First-principles data

compound & symmetry & case & method & remark & result \\
\hline
melt-quenched amorphous Si$_{0.67}$B$_{0.33}$O$_{0.956}$N$_{0.586}$ & - & - & r2SCAN+rVV10 & a learned potential made the glass & isochoric specific heat capacity from harmonic phonons at 100 K 0.227 kJ/(kg K); isochoric specific heat capacity from harmonic phonons at 150 K 0.383 kJ/(kg K); isochoric specific heat capacity from harmonic phonons at 200 K 0.523 kJ/(kg K); isochoric specific heat capacity from harmonic phonons at 250 K 0.646 kJ/(kg K); isochoric specific heat capacity from harmonic phonons at 300 K 0.752 kJ/(kg K); isochoric specific heat capacity from harmonic phonons at 400 K 0.918 kJ/(kg K) \\
SrY$_{2}$AgAu$_{2}$In$_{3}$ & Amm2, orthorhombic & - & r²SCAN & - & plasma energy ħω_p 3.57 eV; r.m.s. Fermi speed 5.40 ×10⁵ m/s; ρλ 21.8 ×10⁻¹⁶ Ω m²; lowest plasma frequency ω$_{p}$ 2.52 eV; maximum plasma frequency 4.98 eV; resistivity–mean free path product along the best axis 11.7 ×10⁻¹⁶ Ω m² \\
Mn$_{3}$GeBr$_{8}$ & R$\bar{3}$m, rhombohedral & - & r2SCAN+U+rVV10 & - & effective mass of holes in the a–b plane 1.9 m0; c-axis hole effective mass 7.2 m0 \\
Pm-3m ScAl3(111) on I-42m Ag2BaGeS4(001) & - & - & r2SCAN+rVV10 with HSE06 band edges & this method failed a lab check: a barrier's change between two metals on one substrate & E$_{c}$ − E$_{F}$ at the interface 0.987 eV; E$_{F}$ − E$_{v}$ at the interface 0.639 eV \\
CaCu$_{4}$As$_{2}$ & R$\bar{3}$m, rhombohedral & - & r²SCAN & - & reflectivity for light of wavelength 450 nm 43 %; reflectivity for light of wavelength 550 nm 50 %; reflectivity for light of wavelength 633 nm 50 %; reflectivity for light of wavelength 650 nm 50 % \\
ZrPdGe & Pnma, orthorhombic & Sn$_\text{Ge}$, substituted fraction x = 1/8 & HSE & - & substitution energy 0.89 eV \\
ordered Hf$_{0.5}$Ti$_{0.5}$N & P6$_{3}$/mmc, hexagonal & - & r²SCAN & - & bulk modulus B$_{0}$ 266 GPa \\
CaO(100)/Ga$_{2}$AsP(001) [zincblende (100)] interface & - & - & r2SCAN+rVV10 with HSE06 band edges & - & hole barrier from CaO into Ga$_{2}$AsP -3.15 eV; electron barrier from Ga$_{2}$AsP into CaO 0.403 eV \\
MgAg$_{5}$Sb & P4/mmm, tetragonal & - & r²SCAN & - & total DOS at the Fermi energy calculated with SOC 0.38 per eV per atom \\
Si$_{6}$CSn$_{2}$Ge$_{3}$ & C2, monoclinic & (001) in-plane biaxial strain of +1.6% & GGA-PBEsol & - & theoretical band gap E$_{g}$ 0.00 eV \\
Bi8Se9 & R-3m & - & r2SCAN+rVV10 & - & DOS at the Fermi level 0.043 per eV per atom \\
NbW$_{2}$AlN$_{4}$ & P3m1, trigonal & - & r2SCAN+SOC & - & V/N 11.7 A^3/atom \\
Tutton salt Tl$_{2}$Mg(SO$_{4}$)$_{2}$·6H$_{2}$O & - & - & r²SCAN & - & energy separation between the two highest valence bands 0.00 eV \\
BaMn$_{3}$O$_{4}$ & Pmmm, orthorhombic & - & r2SCAN+U & - & modulus of rigidity (G) 59 GPa; E-modulus 152 GPa \\
NiPd & Pmma, orthorhombic & - & r²SCAN & - & plasma energy ħω_p 5.39 eV; r.m.s. Fermi speed 4.12 ×10⁵ m/s; ρλ 9.43 ×10⁻¹⁶ Ω m²; lowest plasma frequency ω$_{p}$ 4.96 eV; maximum plasma frequency 6.05 eV; resistivity–mean free path product along the best axis 7.45 ×10⁻¹⁶ Ω m² \\
TmCuS$_{2}$ & Pnma, orthorhombic & - & r²SCAN & - & electron Fröhlich parameter α$_{e}$ 1.37; polaron binding energy for electrons 46 meV; m*$_{pol}$ (electron) 0.96 m0; α$_{h}$ 1.39; hole-polaron binding energy E$_{b}$ 47 meV; effective mass of the hole polaron 1.1 m0 \\